DFT results

When Co4IrNi2 [R3m] is calculated with PBEsol+DMFT, the electronic heat capacity coefficient is 115.92 mJ/(mol K²).
We ran PBEsol+DMFT on CsVP2 [Fd-3m] and found that its electronic heat capacity coefficient is 4.128 mJ/(mol K²).
When Al2CoIr [P4/mmm] ((001)-plane biaxial strain: +2%) is calculated with PBEsol+DMFT, the electronic heat capacity coefficient is 6.712 mJ/(mol K²).
When C2Co5Ga [Immm] is calculated with PBEsol+DMFT, the electronic heat capacity coefficient is 25.656 mJ/(mol K²).
We ran PBEsol+DMFT on NbSbZr [Pnma] and found that its electronic heat capacity coefficient is 4.320 mJ/(mol K²).
We ran PBEsol+DMFT on B2 ruthenium monoaluminide (RuAl) [Pm-3m] and found that its electronic heat capacity coefficient is 4.596 mJ/(mol K²).
When CoTi [Pm-3m] is calculated with PBEsol+DMFT, the electronic heat capacity coefficient is 9.694 mJ/(mol K²).
We ran PBEsol+DMFT on BaFeP2Rh [I-4m2] (+0.5% strain applied along the [001] axis) and found that its electronic heat capacity coefficient is 5.575 mJ/(mol K²).
When the (0001) surface of Rh2Au3Zn4 [P-3m1] (8.2 Å film) is calculated with PBEsol+DMFT, the electronic heat capacity coefficient is 10.107 mJ/(mol K²).
When the (1 0 1) surface plane of CrNNb [P4/nmm] (5.5 Å thick film) is calculated with PBEsol+DMFT, the electronic heat capacity coefficient is 6.972 mJ/(mol K²).
We ran PBEsol+DMFT on Fe2MnPt3 [P2/m] (constrained to the MnFe2Ni3 lattice) and found that its electronic heat capacity coefficient is 35.730 mJ/(mol K²).
We ran PBEsol+DMFT on CoN2Sr [Cmce] and found that its electronic heat capacity coefficient is 5.668 mJ/(mol K²).
When Fe2NiW [P4/mmm] is calculated with PBEsol+DMFT, the electronic heat capacity coefficient is 15.980 mJ/(mol K²).
When FeIr2Al4 [I4/mmm] is calculated with PBEsol+DMFT, the electronic heat capacity coefficient is 7.021 mJ/(mol K²).
We ran PBEsol+DMFT on SiV2 [I4/mcm] (constrained to the Mo2Si lattice) and found that its electronic heat capacity coefficient is 11.121 mJ/(mol K²).
We ran PBEsol+DMFT on Al4FeGe2Sc2 [I4/mmm] and found that its electronic heat capacity coefficient is 10.458 mJ/(mol K²).